{"formula": "ordered Zn0.5Cd0.25Hg0.25S0.75Se0.25", "sg": "Pm, no. 6", "case": "biaxial ε_∥ = -2.4%, (001) plane", "xc": "HSE06", "longest distance from Cd to its first shell of neighbours [Å]": 2.559, "strain normal to the (001) plane [%]": 2.311}